Simulation summary

## Cu3Sn(100) with a TaSi2(0001) overlayer
r2SCAN+rVV10 results
work of separation: 2.98 J/m²
shortest distance across: 2.41 Å
contact potential: -0.508 eV

## Ir(110) with a Sn(100) overlayer, coincidence cell 3
r2SCAN+rVV10 results
work of separation: 3.89 J/m²
shortest distance across: 2.61 Å
contact potential: -1.03 eV